Computed values

r²SCAN+SOC run on B2 CoGa (Pm-3m), Li substituting for Ga, 1 in 16 finished: density of states within about 0.4 eV of the Fermi level = 0.429 states/eV per atom
PET-OMAD-S (machine-learned potential) run on Ba-Sr-Mg-Ca compound Ba6SrMg2Ca3 (Imm2, orthorhombic) finished: bulk modulus = 12 GPa